Computed values

Q: What does r2SCAN meta-GGA give for hexagonal LaSeF [P6<sub>3</sub>/mmc, No. 194] (at 600 K)?
A: The median free path (heat carriers) is 8.6 nm, the median speed (heat carriers) is 2.3 km/s and the median lifetime (heat carriers) is 4.0 ps.